{"compound": "AgAl3As2Se2", "space_group": "P-4m2, no. 115", "system": "Se on the As site (Se_As), optimal growth conditions for forming the defect", "method": "r²SCAN with HSE06 band edges", "E_f(q = +1, EF = E_VBM) [eV]": -0.39, "E_f(q = 0, EF = E_VBM) [eV]": 1.64, "E_f(q = -1, EF = E_VBM) [eV]": 3.84}
{"compound": "herzenbergite (SnS)", "system": "Nd on Sn's site, in the growth that favours it most", "method": "r²SCAN+rVV10 with HSE06 band edges", "remark": "further charges may be stable", "E_f(q = +1, EF = E_VBM) [eV]": 0.25, "E_f(q = 0, EF = E_VBM) [eV]": 1.42}